First-principles data

Formula	Space group	Case	Method	Remark	Result
monoclinic Ta$_2$NiPdAl$_2$	C2/m	-	SevenNet-l3i5 (machine-learned potential)	-	frequency of the lowest Γ-point optical mode (negative values denote imaginary frequencies) -25.72 cm^-1
monoclinic SrCmI$_4$	C2/c	-	r²SCAN+rVV10	-	size of the spin moment μ$_S$ per curium atom with spin-orbit interaction included 6.73 Bohr magnetons
KInTe2	I4/mcm	-	r²SCAN+rVV10	-	K-projected mean phonon frequency 101 cm^-1; In-projected mean phonon frequency 115 cm^-1; Te-projected mean phonon frequency 93 cm^-1
Mn3V2Si3O12	P-1	-	r²SCAN+U	-	total magnetic moment per atom 0.95 μ_B/atom
Ti2CrMn5B2	P4/mbm	-	DFT (r2SCAN)	-	number of 2p electrons per boron atom in filled states 2.8; occupied B 2p band center relative to the Fermi level -3.87 eV
orthorhombic Sc$_7$SbS$_5$	Cmcm	-	DFT (r2SCAN)	-	D(E$_F$) 0.64 per eV per atom
orthorhombic LiNb$_6$Cl$_{19}$	Pmma	-	r²SCAN+rVV10	-	electric field gradient V$_{zz}$ at Li 0.057 ×10²¹ V/m²; lithium electric field gradient (EFG) asymmetry parameter 0.39; absolute value of the nuclear quadrupole coupling constant of lithium 0.055 MHz; highest Li NQR frequency 0.028 MHz
trigonal Zr$_3$C$_2$Br$_2$	P-3m1	-	DFT (r2SCAN)	-	volume 18.5 Å³/atom
monoclinic palladium(II) sulfate	C2/c	-	r²SCAN with spin–orbit coupling	The undoped crystal's own electrons and holes change the coefficient by 10 μV/K or more up to 10¹⁸ per cm³ at 900 K, and the second set's often at heavier doping and lower temperature too. Those values hang on the gap, and on giving electrons and holes the same relaxation time. r2SCAN usually makes a gap too narrow. HSE06 gives these bands a gap of 3.15 eV; The holes are so heavy that they may hop rather than move in bands, which the calculation assumes	undoped electrical conductivity over relaxation time at 900 K 0.0014 ×10¹⁸ per Ω m s
monoclinic palladium sesquioxide	C2/m	-	DFT (r2SCAN)	-	total magnetic moment per atom 0.00 μ_B/atom
orthorhombic Sn(SCN)F	Pnma	(010) surface, Sn(SCN)F termination above Sn(SCN)F, from the bulk band edges	r²SCAN+rVV10	-	surface IP 5.70 eV
ZrCr2	Cmcm	(110) surface, ending in Zr2Cr over 2 Cr	DFT (r2SCAN)	-	E$_{vac}$ − E$_F$ 3.77 eV
trigonal magnesium hexafluorostannate	P-31c	-	r²SCAN+rVV10, without spin-orbit coupling, over all directions	-	electron effective mass m* 0.64 mₑ
orthorhombic TlOBr	Pmmn	-	r²SCAN+rVV10	-	Tl–O nearest-neighbor distance 2.21 Å; Tl–Br nearest-neighbor distance 2.74 Å
NbCo4Ru	F-43m	-	DFT (r2SCAN)	-	fractional change in magnetic moment per fractional change in volume 0.97; bulk modulus −V(∂P/∂V) 232 GPa
LiCa2Zn2P3	P63/mmc	-	r²SCAN shifted to the HSE06 gap	-	refractive index extrapolated to infinite wavelength 2.90; electronic dielectric constant 8.40; index of refraction at 589 nm 3.24; Δn (long-wavelength limit) 0.041; birefringence at a wavelength of 589 nm 0.079; lowest photon energy with direct absorption coefficient α$_{dir}$ ≥ 1 μm⁻¹ 2.50 eV